Simulation summary

r2SCAN shifted to the HSE06 gap run on Cs3Pb2CuF9 (C2/m) finished: index of refraction for b-polarized light (589 nm) = 1.64, 589 nm refractive index for polarization 26° off the c-axis = 1.65, n (λ = 589 nm, E at 27° to a) = 1.66
r2SCAN+rVV10 run on POCl2F (P21/c) finished: P 3p electron count per atom (filled states) = 1.3, VBM-referenced center of mass of the occupied P 3p partial DOS = -4.64 eV, O 2p electron count per atom (filled states) = 4.9, VBM-referenced center of mass of the occupied O 2p partial DOS = -1.38 eV, Cl 3p electron count per atom (filled states) = 5.2, VBM-referenced center of mass of the occupied Cl 3p partial DOS = -1.82 eV